Simulation summary

According to r2SCAN meta-GGA, CdGaSbS in Pmn21, orthorhombic has a conventional cell volume (8 atoms) of 216.4 Å³.
According to DFT (PBEsol), Zn2SiF8 in C2/m, monoclinic has a unit-cell volume (22 atoms) of 240.4 Å³.
At the r²SCANh level, perovskite KCuF3 in I4/mcm, tetragonal shows a volume of the unit cell (Z = 4) of 265.4 Å³ and a volume per atom of 13.27 Å³.
At the r²SCAN+U level, LaCeO2Cl2 in P4mm, tetragonal shows a volume of the conventional unit cell (6 atoms) of 116.3 Å³.